formula; system; functional; remark; metastable transition level above valence band (+2/+1) [eV]; metastable transition level below conduction band (+2/+1) [eV]; metastable transition level above valence band (-1/-2) [eV]; metastable transition level below conduction band (-1/-2) [eV]
α-quartz SiO2; C–F defect pair (C_O–F_i); HSE06; C_O–F_i can rearrange into a lower defect; 0.49; 7.29; 6.92; 0.86